Q: What does HSE06 give for amorphous Al36Si36Mg28 oxide (remark: a learned potential made the glass)?
A: The theoretical electronic gap counting tail states is 5.272 eV.

Task: estimate the HSE06 result for a-Si29.3Sc9.8O36.6N24.4 (remark: a learned potential made the glass).
Answer: theoretical electronic gap counting tail states 4.366 eV